C12H6Br2Cu2FeN8 (001) surface [C2/c, No. 15], top layer H, then H, from the bulk band edges; HSE; surface ionization energy: 5.31 eV
CsNi2GeO3(AsO4) [R-3, No. 148], (0001)-oriented surface; r²SCAN+U+rVV10; surface ionization energy: 3.66 eV